Simulation summary

| Compound | Space group | Functional | Refractive index perpendicular to the c axis at 589 nm | Index of refraction along c at a wavelength of 589 nm |
|---|---|---|---|---|
| lead bismuth oxyiodide | I4mm | r2SCAN shifted to the HSE06 gap | 2.71 | 2.55 |